Calculated properties

1. YZr2In (P4/mmm): DFT-r2SCAN electron occupation of the 4d subshell per yttrium atom 2.2, centroid of the occupied Y 4d PDOS (EF = 0) -1.45 eV, electron occupation of the 4d subshell per zirconium atom 3.1, centroid of the occupied Zr 4d PDOS (EF = 0) -1.16 eV, electron occupation of the 5s subshell per indium atom 1.1, centroid of the occupied In 5s PDOS (EF = 0) -6.00 eV
2. Y3Al3Sn2 (Cmcm): DFT-r2SCAN ⟨ε2^inter⟩ (800–2500 nm) 36
3. interface between largely disordered BePt and amorphous ZrO2, interfacial oxygen 2 nm⁻²: DFT-r2SCAN (remark: a learned potential made the glass; this method failed its lab check) Φm,eff 4.496 eV
4. antifluorite (NH4)2ReBr6: r2SCAN+rVV10 mean Re spin moment together with the spin it induces in its surroundings 3 Bohr magnetons
5. C12H10Cl2HgN4O2 (P2/c): r2SCAN+rVV10 elastic stiffness C46 1.9 GPa
6. zinc-blende MgSe, electrons in the conduction band: PBEsol on HSE06 bands charge-carrier drift mobility μ at a temperature of 300 K 330 cm² V⁻¹ s⁻¹, weighted mobility (T = 300 K) 31 cm² V⁻¹ s⁻¹, diffusivity at 300 K 8.5 cm²/s, momentum scattering time (300 K) 40 fs, percent of resistivity from LA and TA phonons (rounded to the nearest 5%) 10, conductivity effective mass m*c at T = 300 K 0.22 mₑ
7. ErCuSn (P6_3/mmc): DFT-r2SCAN CIELAB lightness 76, CIELAB a* (+ red, − green) 7, b* coordinate in CIELAB colour space 17, CIE 1976 a,b chroma 18
8. Sr3WO6 (R-3), Cl-for-O substitution (ClO), Wyckoff position 18f (0.03, 0.18, 0.41): r2SCAN with HSE06 band edges (remark: further charges may be stable) (+/0) level relative to the valence band maximum 3.63 eV, (+/0) level's depth below the conduction band minimum 1.10 eV
9. CaLaPd4Al2 (P-6m2): DFT-r2SCAN ε″ (interband, 0.5 eV) 96, ε″ (interband, 0.75 eV) 48, ε″ (interband, 1 eV) 22, ε″ (interband, 1.25 eV) 12, ε″ (interband, 1.5 eV) 9.0, ε″ (interband, 2 eV) 7.6
10. Ca2Ni3GaGe4 (P-4m2), neutral Ni vacancy (4-fold site), 30-atom cell, from the pure elements: PET-OMat-S (machine-learned potential) ΔEf 0.65 eV
11. La2ScPt4Zn3 (P-4m2): DFT-r2SCAN NN Pt–Zn separation 2.53 Å, NN Sc–Pt separation 2.69 Å, NN La–Zn separation 3.20 Å
12. Ag4ZrSe4 (I-42m): r2SCAN + spin-orbit coupling intrinsic carrier concentration at 900 K 2.5e+16 cm⁻³
13. NiCr2SnO6 (R3): BEEF-vdW electron effective mass m* 3.39 mₑ
14. Sr3ZnPtO6 (R-3c): DFT-r2SCAN frequency of the strongest IR mode 574 cm⁻¹, integrated molar absorption coefficient of the strongest IR band 1473 km/mol, total integrated IR intensity 6033 km/mol, highest infrared-active longitudinal optical mode frequency 647 cm⁻¹
15. Ag3BO3 (R-3c): DFT-HSE06 optical dielectric constant 4.43, refractive index n 2.11, birefringence magnitude 0.135, electronic zero-frequency reflectivity R(0) 0.127, electronic polarizability 12.2 Å³ per formula unit
16. AgCuGa2Te2Se2 (C2), F-for-Se substitution (FSe), at the defect's most favorable μ limit: r2SCAN+rVV10 with HSE06 band edges ΔHf (EF = E_VBM + Eg/2) 1.67 eV
17. zinc-blende BAs: DFT-r2SCAN dE_g/dT at 300 K -0.16 meV/K, zero-point renormalization of the band gap -90 meV, ΔEg at 300 K relative to the static-lattice gap -115 meV, change in band gap from 0 to 300 K -25 meV, Tr(ε∞)/3 9.30
18. MgZnSn2As4 (I-4): r2SCAN + spin-orbit coupling (remark: The undoped crystal's own electrons and holes change the coefficient by 10 μV/K or more up to 10¹⁹ per cm³ at 900 K, and the second set's often at heavier doping and lower temperature too. Those values hang on the gap, and on giving electrons and holes the same relaxation time. r2SCAN usually makes a gap too narrow. HSE06 gives these bands a gap of 0.93 eV) Seebeck coefficient S of the undoped material at 300 K -749 μV/K, Seebeck coefficient S of the undoped material at 600 K -355 μV/K, Seebeck coefficient S of the undoped material at 900 K -229 μV/K
19. YScAg2 (Fm-3m): DFT-r2SCAN elastic stiffness C11 110 GPa, elastic stiffness C12 63.8 GPa, elastic stiffness C44 29.7 GPa
20. AcON (C2/m): DFT-r2SCAN size of the spin moment per nitrogen atom with spin-orbit interaction included 0.26 Bohr magnetons
21. CoSBr (Pmmn): r2SCAN+rVV10 energy of exfoliation 17.5 meV Å⁻², energy cost per atom of exfoliating a layer 43 meV atom⁻¹, monolayer ionization energy 6.15 eV, E_vac − E_CBM (monolayer) 5.81 eV
22. Hf2Co2Zn (Immm): DFT-r2SCAN V/N 15.4 Å³/atom
23. amorphous ZrO2–TiO2–HfO2 (55 mol% ZrO2, 25 mol% TiO2, 20 mol% HfO2): r2SCAN+rVV10 (remark: a learned potential made the glass) minimum thermal conductivity κ_min at 300 K from the Cahill model 1.1 W/(m·K), high-T Cahill-Watson-Pohl minimum thermal conductivity 1.2 W/(m·K), compressional wave velocity 5.77 km s⁻¹, transverse acoustic velocity 2.95 km s⁻¹
24. MnRh3Pt (P2_1/m): DFT-r2SCAN unscreened plasma frequency 2.97 eV, rms band velocity at the Fermi level 2.09 ×10⁵ m/s, ρ0 × λ 12.8 ×10⁻¹⁶ Ω m², ħω_p,min 2.53 eV, plasma frequency along the direction where it is highest 3.49 eV, figure of merit ρλ along the optimal transport axis 9.48 ×10⁻¹⁶ Ω m²
25. Ti2O(PO4)2 (P-1), S on O's site, site 2i at 0.13 0.78 0.98: DD-RSH-CAM (2+/+) level relative to the valence band maximum 2.69 eV, (2+/+) level's depth below the conduction band minimum 4.80 eV, (+/0) level relative to the valence band maximum 3.35 eV, (+/0) level's depth below the conduction band minimum 4.14 eV
26. Hf4Ni7PdSn4 (P-43m): BEEF-vdW density of states within about 0.4 eV of the Fermi energy 0.545 states/eV per atom, energy relative to the composition-weighted average of HfPd2Sn and HfNi2Sn in their Fm-3m forms 11.32 meV atom⁻¹
27. Lu3Y5O12 (P1): r2SCAN shifted to the HSE06 gap static refractive index n(0) 1.90, optical dielectric constant 3.61, refractive index at 589 nm 1.93, Δn (long-wavelength limit) 0.001, optical anisotropy Δn (589 nm) 0.002, Abbe's number 46
28. ZnV2O4 (P1): DFT-HSE06 theoretical band-gap energy 2.53 eV
29. CrNb4S8 (P63/mmc), (0001) surface, ending in half a plane of Cr over 4 S: DFT-r2SCAN sphere-integrated magnetisation of the outermost chromium atoms 3.55 Bohr magnetons
30. Ni3P (I-4), He interstitial defect (He_i): DFT-r2SCAN (remark: in a cell of 32 atoms) binding energy for single-He insertion -3.91 eV, V(host + one He atom) − V(host) 7.1 Å3
31. Sc4Mg (I4/m): DFT-r2SCAN magnitude of e²qQ/h at the Mg site 0.382 MHz, highest ν_NQR(Mg) 0.115 MHz
32. CrRhGa2 (Fm-3m): r2SCAN + spin-orbit coupling μ_orb of Cr (spins ∥ a) -0.009 Bohr magnetons, μ_orb of Rh (spins ∥ a) -0.003 Bohr magnetons